compound & space group & case & method & result \\
\hline
Fe$_{4}$Al$_{2}$C & I4$_{1}$/amd, #141 & - & r2SCAN & L* (CIELAB colour) 74; a* coordinate in CIELAB color space 2; CIE b* 2; C*$_{ab}$ 2 \\
KNaGdNbO$_{5}$ & P4/nmm, #129 & T = 300 K & r2SCAN & cutoff frequency for 50% of the phonon heat transport 50 cm-1; cutoff frequency for 90% of the phonon heat transport 331 cm-1 \\